Computed values

formula & symmetry & case & method & remark & result \\
\hline
ordered Si$_{0.5}$Ge$_{0.5}$ & - & Fe diffusing interstitially, ordered zinc-blende, neutral charge state, unpaired electrons: 2 & HSE & The search reached its limit of time before it had tried every likely hop, so a lower path is likelier than usual & E$_{mig}$ for diffusion in three dimensions 0.82 eV \\
Pd5Pt & P4/mmm & - & HISS & - & atomic volume 14.9 Å^3/atom \\